Simulation summary

r2SCAN meta-GGA run on monoclinic La3Pd3Si (space group C2/m, No. 12) finished: volume = 24 Å³ per atom
r2SCAN meta-GGA run on tetragonal ScV4Ru5 (space group P4/mmm, No. 123) finished: net moment = 0.0 μB per atom
r2SCAN+rVV10 shifted to the HSE06 gap run on orthorhombic C2H8Cl2MnN4O2 (space group Iba2, No. 45) finished: refractive index at long wavelengths = 1.63, electronic permittivity = 2.65, refractive index at 589 nm = 1.64, birefringence at long wavelengths = 0.071, birefringence at 589 nm = 0.073, Abbe number = 59
HISS run on hexagonal BaMnO3 (space group P63mc, No. 186), on the r2SCAN+U structure finished: computed band gap = 4.6 eV
TM run on orthorhombic HfNiP (space group Pnma, No. 62) finished: density of states within about 0.4 eV of the Fermi level = 0.491 states/eV per atom
r2SCAN+rVV10 run on TaVSe3 (space group C2/m) finished: largest spin moment within a sphere = 0.68 μB
Boltzmann equation in r2SCAN, with Mg's mass set to 6 run on monoclinic MgB2O4 (space group P21/c, No. 14), temperature: 300, mass of: Mg, mass: 6.0 finished: share of the lattice thermal conductivity that is tunnelling between modes at 300 K by the Boltzmann equation in r2SCAN, with one element's mass changed = 28.66 %, share of the heat-carrying phonons' scattering that is by four-phonon collisions at 300 K by the Boltzmann equation in r2SCAN, with one element's mass changed = 15.6 %, free path beyond which half of the heat is carried at 300 K by the Boltzmann equation in r2SCAN, with one element's mass changed = 8.2 nm, lattice thermal conductivity along a at 300 K by the Boltzmann equation in r2SCAN, with one element's mass changed = 3.81 W/(m K), lattice thermal conductivity along b at 300 K by the Boltzmann equation in r2SCAN, with one element's mass changed = 4.20 W/(m K), lattice thermal conductivity along c at 300 K by the Boltzmann equation in r2SCAN, with one element's mass changed = 4.58 W/(m K)
r2SCAN+U+rVV10 shifted to the HSE06 gap run on Cs2MgMnCl6 (space group Fm-3m) finished: onset of direct absorption at 10 per μm = 6.10 eV, direct absorption at 589 nm = 0.00 per μm, efficiency of an ideal solar cell 0.5 μm thick by direct absorption = 0.0 %